Computed values

CdHgS2 (R3m) was studied in AM05, where its conventional cell volume (hexagonal axes) equals 299.8 Å³, its number of formula units Z equals 3 and its volume per atom equals 24.99 Å³.
Within hybrid DFT (HSE06), Ge5S2Se3 (I4/mmm) is found to have a volume of the conventional unit cell (20 atoms) of 428.2 Å³.
Within r2SCAN+U, KY2MnO5 (Immm) is found to have a unit cell volume of 242.3 Å³, a number of formula units Z of 2 and a volume per atom of 13.46 Å³.
CeIrSi2 (Cmcm) was studied in DFT (r2SCAN), where its unit cell volume (16 atoms) equals 296.8 Å³.
Within DFT (LDA), NbO2 (Fm-3m) is found to have a conventional cell volume (12 atoms) of 121.6 Å³.
LaCo2Ga (Pmma) was studied in DFT (r2SCAN), where its unit cell volume (Z = 2) equals 146.6 Å³ and its volume per atom equals 18.33 Å³.
LaAl2 (P6/mmm) was studied in DFT (r2SCAN), where its cell volume equals 77.19 Å³ and its number of formula units Z equals 1.
Sc5Al3N8 (P4mm) was studied in SG4, where its unit-cell volume (16 atoms) equals 163.7 Å³.
LuNbO4 (P4/nbm) was studied in DFT (r2SCAN), where its cell volume (12 atoms) equals 140.2 Å³ and its volume per atom equals 11.69 Å³.
Within DFT (r2SCAN), YPdZnGe2 (I-4m2) is found to have a conventional cell volume (Z = 2) of 179.6 Å³.
Within PET-MAD-S 1.6 (machine-learned potential), Ca4N2BrI (R-3m) is found to have a unit cell volume (hexagonal axes, 24 atoms) of 517.6 Å³ and a volume per atom of 21.57 Å³.
VWMn2Si8 (Pmmm) was studied in DFT (r2SCAN), where its cell volume V equals 146.6 Å³ and its number of formula units Z equals 1.
In2Al4NP5 (Cm) was studied in DFT-PBEsol, where its unit cell volume (Z = 2) equals 481.1 Å³.
NbReSi (P-62m) was studied in DFT (r2SCAN), where its unit cell volume (Z = 3) equals 133.7 Å³ and its volume per atom equals 14.85 Å³.
FeNb2O6 (P4_2/mnm) was studied in r2SCAN+rVV10, where its volume of the conventional unit cell equals 205.5 Å³ and its number of formula units Z equals 2.
ZrFeNiPd3 (R3m) was studied in PET-OMat-S (machine-learned potential), where its unit-cell volume (hexagonal axes) equals 281.6 Å³ and its number of formula units Z equals 3.
Within r2SCAN50, CdMg4S2Se3 (R3m) is found to have a unit-cell volume (hexagonal axes) of 746.4 Å³ and a number of formula units Z of 3.
TaMo (Cmmm) was studied in SevenNet-l3i5 (machine-learned potential), where its volume of the conventional unit cell (Z = 2) equals 68.01 Å³.
Sr16Cu8O16(BO3)(CO3)7 (P1) was studied in DFT (r2SCAN), where its unit cell volume equals 899.3 Å³ and its number of atoms in the cell equals 72.
Within DFT (r2SCAN), Na3VO4 (I-42m) is found to have a unit-cell volume (16 atoms) of 235.5 Å³ and a volume per atom of 14.72 Å³.
Mg4CdHgS6 (P2/m) was studied in MACE-MPA-0 (machine-learned potential), where its unit cell volume (12 atoms) equals 229.8 Å³ and its volume per atom equals 19.15 Å³.
Y2SiTe (I4_1/amd) was studied in DFT (r2SCAN), where its unit cell volume (Z = 4) equals 440.6 Å³.
Within DFT-PBE, Sn4GeC3 (P-43m) is found to have a cell volume V (Z = 1) of 155.3 Å³.
CuPdCo8Ni (Cm) was studied in DFT-PBEsol, where its unit cell volume (22 atoms) equals 240.3 Å³.
SrS2 (I4/mcm) was studied in HSE12, where its unit cell volume equals 286.4 Å³ and its number of atoms in the cell equals 12.
Within GFN1-xTB (tight binding), SbB4P5 (R3m) is found to have a unit cell volume (hexagonal axes, Z = 3) of 405.7 Å³ and a volume per atom of 13.52 Å³.
rutile TiO2 was studied in DFT-PBEsol, where its volume of the unit cell equals 62.11 Å³, its number of atoms in the cell equals 6 and its volume per atom equals 10.35 Å³.
Within DFT (r2SCAN), rock-salt CrN (Fm-3m) is found to have a unit cell volume of 71.12 Å³, a number of atoms in the cell of 8 and a volume per atom of 8.890 Å³.
Within rev-vdW-DF2, hcp Ru (P63/mmc) is found to have a unit-cell volume (2 atoms) of 27.45 Å³.
Within r2SCAN+rVV10, Rb3NdAc2S6 (C2/m) is found to have a cell volume (Z = 2) of 751.7 Å³.
body-centered cubic Rb was studied in RPBE, where its unit cell volume (2 atoms) equals 201.4 Å³ and its volume per atom equals 100.7 Å³.
RbZn13 (Fm-3c) was studied in DFT (r2SCAN), where its cell volume equals 1821 Å³, its number of atoms in the cell equals 112 and its volume per atom equals 16.26 Å³.